{"formula": "K₃Cr₃TaSe₈", "sg": "R3̄m", "xc": "r²SCAN+rVV10", "formation energy [eV/atom]": -1.07}